{"formula": "1T-HfSe₂", "case": "+0.8% [1-100] uniaxial strain", "xc": "DFT (LDA)", "total energy per atom referenced to zero strain [meV/atom]": 0.407, "uniaxial stress (tension positive) [GPa]": 0.955}
{"formula": "B1 BaO", "case": "+2.4% biaxial strain in (001), no Poisson relaxation", "xc": "DFT-PBEsol", "total energy per atom referenced to zero strain [meV/atom]": 12.45, "mean in-plane stress σ_∥ (positive = tensile) [GPa]": 3.738}
{"formula": "ordered Ba₀.₇₅Ca₀.₂₅Te", "sg": "Cmmm", "case": "ε_biax = -1% in the (001) plane", "xc": "optB88-vdW", "total energy per atom referenced to zero strain [meV/atom]": 1.610, "mean in-plane stress σ_∥ (positive = tensile) [GPa]": -0.645}
{"formula": "Sn₅C₄O", "sg": "Immm", "case": "ε_biax = -1.5% in the (001) plane", "xc": "MACE-MPA-0 (machine-learned potential)", "total energy per atom referenced to zero strain [meV/atom]": 6.133, "mean in-plane stress σ_∥ (positive = tensile) [GPa]": -4.840}
{"formula": "ordered ZnS₀.₄Se₀.₆", "sg": "Imm2", "case": "-1.2% [010] uniaxial strain", "xc": "DFT-r2SCAN", "total energy per atom referenced to zero strain [meV/atom]": 0.863, "uniaxial stress (tension positive) [GPa]": -1.082}
{"formula": "PbBiO₂F", "sg": "P2₁/m", "case": "+1.5% [001] uniaxial strain", "xc": "SevenNet-l3i5 (machine-learned potential)", "total energy per atom referenced to zero strain [meV/atom]": 0.426, "uniaxial stress (tension positive) [GPa]": 0.432}
{"formula": "CaSn₂Sb", "sg": "P4/mmm", "case": "ε_biax = -3% in the (001) plane", "xc": "PET-OMat-S (machine-learned potential)", "total energy per atom referenced to zero strain [meV/atom]": 6.208, "mean in-plane stress σ_∥ (positive = tensile) [GPa]": -1.167}
{"formula": "orthorhombic Cd₂SnO₄", "case": "ε_biax = -2.4% in the (100) plane", "xc": "r2SCAN+SOC", "total energy per atom referenced to zero strain [meV/atom]": 11.73, "mean in-plane stress σ_∥ (positive = tensile) [GPa]": -6.341}
{"formula": "powellite (CaMoO₄)", "case": "+2% biaxial strain in (001), no Poisson relaxation", "xc": "DFT-PBEsol", "total energy per atom referenced to zero strain [meV/atom]": 6.071, "mean in-plane stress σ_∥ (positive = tensile) [GPa]": 3.567}
{"formula": "KO", "sg": "Cmce", "case": "+1.5% uniaxial strain along [100], other dimensions held", "xc": "PET-MAD-S 1.6+D3(BJ) (machine-learned potential)", "total energy per atom referenced to zero strain [meV/atom]": 0.965, "uniaxial stress (tension positive) [GPa]": 1.109}
{"formula": "MgZn₂N₂", "sg": "P-3m1", "case": "ε_biax = +1% in the (0001) plane", "xc": "PBEsol+D3", "total energy per atom referenced to zero strain [meV/atom]": 2.271, "mean in-plane stress σ_∥ (positive = tensile) [GPa]": 3.186}
{"formula": "Ga₄Al₂P₃As₃", "sg": "Pm", "case": "+2.4% [100] uniaxial strain", "xc": "PET-OMat-S (machine-learned potential)", "total energy per atom referenced to zero strain [meV/atom]": 4.445, "uniaxial stress (tension positive) [GPa]": 2.653}
{"formula": "BaZrPbO₅", "sg": "C2/c", "case": "ε_biax = -0.5% in the (100) plane", "xc": "MACE-MPA-0 (machine-learned potential)", "total energy per atom referenced to zero strain [meV/atom]": 0.491, "mean in-plane stress σ_∥ (positive = tensile) [GPa]": -0.909}
{"formula": "SnSc₆Te₁₀", "sg": "R-3m", "case": "ε_biax = +3% in the (0001) plane", "xc": "r2SCAN+D3(BJ)", "total energy per atom referenced to zero strain [meV/atom]": 13.93, "mean in-plane stress σ_∥ (positive = tensile) [GPa]": 2.371}
{"formula": "In₂Al₄AsPSb₄", "sg": "Cm", "case": "sheared by +1.12% between the [001] and [010] axes", "xc": "PET-OMAD-S (machine-learned potential)", "total energy per atom referenced to zero strain [meV/atom]": 0.281, "τ_shear [GPa]": 0.279}
{"formula": "Ba6SnO8", "sg": "Fm-3m", "case": "+3% biaxial strain in the (001) plane", "xc": "DFT-HSE06", "remark": "doubtful: two programs disagree under PBEsol", "total energy per atom referenced to zero strain [meV/atom]": 14.73}
{"formula": "Nb2CoIrNi8", "sg": "P-4m2", "case": "-1.6% uniaxial strain along [100]", "xc": "PET-OMat-S (machine-learned potential)", "total energy per atom referenced to zero strain [meV/atom]": 2.910, "uniaxial stress (tension positive) [GPa]": -4.890}
{"formula": "Fe₂Pt₃Ni₂", "sg": "Cm", "case": "ε_biax = -3% in the (010) plane", "xc": "PET-OMat-S (machine-learned potential)", "total energy per atom referenced to zero strain [meV/atom]": 25.91, "mean in-plane stress σ_∥ (positive = tensile) [GPa]": -9.997}
{"formula": "K₂MnCl₄Br₂", "sg": "I4/mmm", "case": "ε_biax = +2.4% in the (001) plane", "xc": "MACE-MPA-0 (machine-learned potential)", "total energy per atom referenced to zero strain [meV/atom]": 2.059, "mean in-plane stress σ_∥ (positive = tensile) [GPa]": 0.464}
{"formula": "B1 MgO", "case": "+1.5% [111] uniaxial strain", "xc": "WC", "total energy per atom referenced to zero strain [meV/atom]": 2.185, "uniaxial stress (tension positive) [GPa]": 4.956}
{"formula": "SrCu₂GeS₄", "sg": "P3₂21", "case": "+4.5% [11-20] uniaxial strain", "xc": "DFT-PBEsol", "total energy per atom referenced to zero strain [meV/atom]": 9.325, "uniaxial stress (tension positive) [GPa]": 3.477}
{"formula": "Sr2ScNbO6", "sg": "C2/m", "case": "+2.4% shear strain between [001] and [010]", "xc": "DFT-PBEsol", "total energy per atom referenced to zero strain [meV/atom]": 0.900, "τ_shear [GPa]": 1.054}
{"formula": "Pd₅ZnBi", "sg": "P4/mmm", "case": "ε_biax = +3% in the (001) plane", "xc": "PET-MAD-S 1.6 (machine-learned potential)", "total energy per atom referenced to zero strain [meV/atom]": 7.095, "mean in-plane stress σ_∥ (positive = tensile) [GPa]": 2.023}
{"formula": "Sc2ZnGeO6", "sg": "R3", "case": "+5.4% shear strain between [11-20] and [1-100]", "xc": "DFT-PBEsol", "total energy per atom referenced to zero strain [meV/atom]": 6.887, "τ_shear [GPa]": 3.792}
{"formula": "TaIrSi", "sg": "F-43m", "case": "ε_biax = -2.25% in the (001) plane", "xc": "PET-MAD-S 1.6 (machine-learned potential)", "total energy per atom referenced to zero strain [meV/atom]": 16.27, "mean in-plane stress σ_∥ (positive = tensile) [GPa]": -6.616}
{"formula": "Ga₃AlPAs₃", "sg": "Pmm2", "case": "-1.5% [010] uniaxial strain", "xc": "DFT (LDA)", "total energy per atom referenced to zero strain [meV/atom]": 1.923, "uniaxial stress (tension positive) [GPa]": -1.871}
{"formula": "Tl₂SeCl₄Br₂", "sg": "I4/mmm", "case": "+3% biaxial strain in (001), no Poisson relaxation", "xc": "DFT-PBEsol", "total energy per atom referenced to zero strain [meV/atom]": 5.316, "mean in-plane stress σ_∥ (positive = tensile) [GPa]": 1.054}
{"formula": "hcp Co", "sg": "P6₃/mmc", "case": "-1% [1-100] uniaxial strain", "xc": "EAM (force field)", "total energy per atom referenced to zero strain [meV/atom]": 0.808, "uniaxial stress (tension positive) [GPa]": -2.320}
{"formula": "α-Ga₂O₃", "sg": "R-3c", "case": "+1.5% [1-100] uniaxial strain", "xc": "GFN1-xTB (tight binding)", "total energy per atom referenced to zero strain [meV/atom]": 0.736, "uniaxial stress (tension positive) [GPa]": 1.331}
{"formula": "CsKMoOF₅", "sg": "Imm2", "case": "ε_biax = -1% in the (010) plane", "xc": "SevenNet-l3i5 (machine-learned potential)", "total energy per atom referenced to zero strain [meV/atom]": 0.137, "mean in-plane stress σ_∥ (positive = tensile) [GPa]": -0.105}
{"formula": "chalcopyrite AgGaTe₂", "case": "ε_biax = +3% in the (110) plane", "xc": "PET-OMat-S (machine-learned potential)", "total energy per atom referenced to zero strain [meV/atom]": 12.29, "mean in-plane stress σ_∥ (positive = tensile) [GPa]": 1.987}
{"formula": "In2S", "sg": "Cmcm", "case": "-1.5% biaxial strain in the (001) plane", "xc": "r2SCAN+D4+SOC", "remark": "doubtful", "total energy per atom referenced to zero strain [meV/atom]": 5.003}